Simulation summary

Compound  Symmetry  Functional  Remark  Result
CaPtSn  P4/nmm  DFT-r2SCAN  -  cell volume V 146.8 Å³; number of atoms in the cell 6; volume per atom 24.46 Å³
orthorhombic Sr₂MnZrS₅  Cmc2₁, orthorhombic  DFT-r2SCAN  -  cell volume V 839.9 Å³; number of atoms in the cell 36
tetragonal lithium aluminum chloride  P-42c, tetragonal  DFT-PBEsol  -  cell volume V 317.5 Å³; number of atoms in the cell 12; volume per atom 26.46 Å³
In2GaScN4  Cm  DFT-PBE  -  cell volume V 233.5 Å³; number of formula units Z 2
Al  Fm-3m  DFT-PBE  -  cell volume V (4 atoms) 65.98 Å³
Ag2HgSiS3Te  Cm  DFT-PBEsol  -  cell volume V (16 atoms) 375.4 Å³; volume per atom 23.46 Å³
monoclinic Pt₂RhTe₆  C2/m, monoclinic  r²SCAN+rVV10  -  cell volume V (Z = 2) 481.7 Å³; volume per atom 26.76 Å³
vacancy-ordered double perovskite cesium hexachlorotellurate  -  DFT-r2SCAN  -  cell volume V 1173 Å³; number of atoms in the cell 36
trigonal B₃NP₂  P3m1, trigonal  GFN1-xTB (tight binding)  -  cell volume V (Z = 2) 120.0 Å³
monoclinic ordered In₀.₅Ga₀.₅Se  Cm, monoclinic  r²SCAN+rVV10  doubtful: it relaxed to a cell whose proportions differ from the given one's by over 8%  cell volume V 615.3 Å³; number of atoms in the cell 24; volume per atom 25.64 Å³
ZrMo2O8  Pmn21  PET-OMAD-S (machine-learned potential)  -  cell volume V 396.8 Å³; number of atoms in the cell 22
La2Ni3Si6  Cmcm  DFT-PBE  -  cell volume V 768.7 Å³; number of formula units Z 4; volume per atom 17.47 Å³